Computed values

| Compound | Space group | System | Method | Remark | Result | experimental value |
|---|---|---|---|---|---|---|
| Mg2Zn2S3Te | Amm2 | at 2 GPa | HSE06 | - | min. optical phonon freq. at Γ (imag. as negative) 50.36 cm-1 | - |
| Ba3Al(BO3)3 | R-3 | Si on B's site, in the growth that favours it most | r²SCAN with HSE06 band edges | - | midgap formation energy 0.62 eV | - |
| InSb | F$\bar{4}$3m | temperature: 300, grain: 20 | Boltzmann equation in PET-MAD, on a structure that the potential relaxed and DFT didn't | - | MLIP-BTE ⟨κ$_{lat}$⟩ at 300 K 16.47 W m⁻¹ K⁻¹; phonon thermal conductivity in the direction of highest conductivity at 300 K from Boltzmann transport calculations with an ML potential 16.47 W m⁻¹ K⁻¹; phonon thermal conductivity κ$_{ph}$ in the direction where it is lowest, from the Boltzmann equation with an ML potential at 300 K 16.47 W m⁻¹ K⁻¹; κ$_{L}$ anisotropy (max/min) at 300 K from the phonon BTE with an ML potential 1.00; direction-averaged LTC in the isotopically pure limit at 300 K (MLP-based phonon BTE) 16.57 W m⁻¹ K⁻¹; average phonon linewidth as a percentage of frequency at 300 K from a BTE calculation with a machine learning potential (MLP) 0.98 % | thermal conductivity = 18 W/(m K) (1e+17 carriers per cm³, 273 K, n-type) |
| Zr$_{3}$PtP | Cmcm | - | r2SCAN | - | interband imaginary permittivity ε″ at 0.5 eV 54; interband imaginary permittivity ε″ at 0.75 eV 50; interband imaginary permittivity ε″ at 1 eV 37; interband imaginary permittivity ε″ at 1.25 eV 34; interband imaginary permittivity ε″ at 1.5 eV 31; interband imaginary permittivity ε″ at 2 eV 20 | - |
| ZnRh$_{2}$O$_{5}$ | Imm2 | - | r2SCAN | - | volume per atom 10.6 A^3/atom | - |
| Sr$_{6}$AsP$_{3}$ | Cm | - | PET-MAD-S 1.6 (machine-learned potential) | doubtful: it relaxed to a cell whose proportions differ from the given one's by over 8% | volume per atom 31.8 A^3/atom | - |
| Ag$_{2}$PtS$_{3}$ | C2/m | - | r²SCAN+rVV10 | - | net magnetization 0.00 μ_B/atom | - |
| Zr$_{4}$CoGa | P4/mcc | - | vdW-DF-C09 | - | calculated bandgap energy 0.00 eV | - |
| KNbO3 | P4mm | -1.5% uniaxial strain along [001] | LDA | doubtful | min. optical phonon freq. at Γ (imag. as negative) -156.4 cm-1 | - |
| Th$_{2}$FeB$_{10}$ | Pbam | - | r2SCAN | - | C$_{44}$ 138 GPa; C$_{55}$ 138 GPa; C$_{66}$ 220 GPa | - |
| LuCo$_{3}$B$_{2}$ | P6/mmm | - | r2SCAN | - | principal component of the electric field gradient at the lutetium site 24.3 ×10²¹ V/m²; EFG asymmetry (Lu) 0.01; Lu NQCC (absolute value) 2047 MHz; highest nuclear quadrupole resonance frequency of lutetium 439 MHz; principal component of the electric field gradient at the cobalt site 4.81 ×10²¹ V/m²; EFG asymmetry (Co) 0.50 | - |
| Y$_{2}$TaPt$_{9}$ | P4/mmm | - | r2SCAN | - | formation energy from the elements -0.98 eV per atom | - |
| K$_{2}$Ti(IO$_{3}$)$_{6}$ | R$\bar{3}$ | - | r2SCAN | - | valence-band separation E$_{v1}$ − E$_{v2}$ 0.10 eV | - |
| Ca$_{2}$AgAu$_{3}$Ge$_{4}$ | P$\bar{4}$m2 | - | r2SCAN | - | interband imaginary permittivity ε″ at 0.5 eV 80; interband imaginary permittivity ε″ at 0.75 eV 39; interband imaginary permittivity ε″ at 1 eV 33; interband imaginary permittivity ε″ at 1.25 eV 24; interband imaginary permittivity ε″ at 1.5 eV 12; interband imaginary permittivity ε″ at 2 eV 9.4 | - |
| La4YBi5 | I4/m | - | HSE06 | - | calculated band gap with SOC 0.00 eV | - |
| double perovskite Ba2ScTaO6 | Fm-3m | Sc and Ta on each other's sites, charge: 0 | r2SCAN | - | close anti-site pair energy 0.94 eV | - |
| GdMg$_{3}$ | Fm$\bar{3}$m | (111) surface plane, top layer Gd, then Mg | r2SCAN | - | vacuum work function 2.78 eV | - |
| VCrPt$_{6}$ | P4/mmm | +0.75% equibiaxial strain in (001) | r2SCAN | - | electronic density of states near the Fermi level (within about 0.2 eV) 0.955 states/eV per atom; spin polarization near E$_{F}$ 44.90 %; maximum spin magnetic moment on a single atom 3.390 μ_B; strain energy per atom 1.928 meV/atom; direction-averaged in-plane stress σ$_{ip}$ (positive for tension) 2.498 GPa | - |
| CePaN$_{2}$Te | I4mm | - | r2SCAN | - | ab-plane hole mass 45 m0; effective hole mass along the crystallographic c axis 22 m0 | - |
| PbMg2ZnSe4 | Pm | - | HSE06 | - | calculated density 4.786 g/cm³; average nearest-neighbor distance 2.559 Å; lattice constant a 7.228 Å; lattice constant b 4.205 Å; c-axis lattice parameter 7.329 Å; cell angle beta (conventional cell) 97.09 ° | - |
| KPrS$_{2}$ | R$\bar{3}$m | - | r²SCAN+rVV10 | 4f levels left out | hull distance 0.0 meV/atom; calculated density 3.63 g/cm³ | - |
| Co$_{3}$Al$_{9}$Si | P6$_{3}$/mmc | - | r2SCAN | - | total e–ph coupling constant 0.21; Σλ_ν/λ for the three lowest phonon branches (ν = 1–3) 10 %; SC transition temperature (Tc) 0.00 K; anisotropic T$_{c}$ 0.00 K; Sommerfeld constant γ including the electron-phonon factor (1 + λ) 8.6 mJ/(K² mol of formula units); N_↑(E$_{F}$) + N_↓(E$_{F}$) 0.23 per eV per atom | - |
| Ru | - | diffusion of the Nb$_{\mathrm{Ru}}$-V$_{\mathrm{Ru}}$ complex | r2SCAN | - | three-dimensional migration energy 2.42 eV; highest transition-state energy among solute hops 0.96 eV; Arrhenius activation energy for diffusion 5.11 eV; E$_{f}$^vac 2.89 eV; binding energy between a solute atom and a vacancy (positive if favourable) 0.20 eV | - |
| EuY$_{2}$O$_{4}$I | P4/mmm | - | r2SCAN | - | formation energy from the elements -3.27 eV per atom | - |
| GeSiO4 | Pmmm | neutral Si vacancy (site 2 of 2), 48-atom cell, from the pure elements | r2SCAN | - | defect formation enthalpy ΔH$_{f}$ 15.27 eV | - |
| amorphous Si$_{0.8}$Ge$_{0.12}$P$_{0.08}$O$_{2.04}$ | - | - | r²SCAN+rVV10 | a learned potential made the glass; the cells have voids; this method failed its lab check; its conductivities tend to be low | κ$_{AF}$ at 300 K 0.795 W m⁻¹ K⁻¹; coefficient of thermal diffusivity at 300 K 0.484 mm²/s | - |
| Ag$_{2}$MnCl$_{5}$ | P1 | neutral Mn on the Ag site (4-fold site), 32 atoms per supercell | HSE03 | doubtful | calculated widest band gap in the vicinity of the Fermi level 1.261 eV | - |
| Ag$_{2}$CdGeTe$_{2}$Se$_{2}$ | C2 | - | r²SCAN+rVV10 shifted to the HSE06 gap | - | calculated onset energy in excess of the band gap E$_{g}$ 0.05 eV; direct absorption onset at α = 10 μm⁻¹ 1.74 eV; absorption coefficient at 589 nm from direct transitions 17 per μm; ideal solar cell efficiency for a 0.5 μm thick absorber with direct absorption only 24.7 % | - |
| TlSb$_{4}$F$_{13}$ | I$\bar{4}$ | - | r2SCAN | - | refractive index n$_{⊥}$ for polarisation normal to c 1.652; refractive index for light polarized along the c axis 1.680 | - |
| Bi2GaTaO7 | Imma | - | r2SCAN | - | hole effective mass along the a axis 3.9 m0; effective hole mass along the crystallographic c axis 4.2 m0; b-axis hole mass m$_{h}$,b 5.5 m0 | - |
| RbSrPuCl$_{6}$ | P$\bar{3}$1c | - | r²SCAN+rVV10 | - | net magnetization 0.19 T | - |
| MoCu$_{3}$Se$_{4}$ | P$\bar{4}$3m | - | r2SCAN | - | c$_{44}$ 19.09 GPa; Poisson's ratio (Voigt–Reuss–Hill average) 0.334; longitudinal wave velocity of the polycrystalline aggregate 3.086 km/s; polycrystalline shear wave velocity 1.542 km/s; elastic-constant Debye temperature T$_{D}$ 183.7 K | - |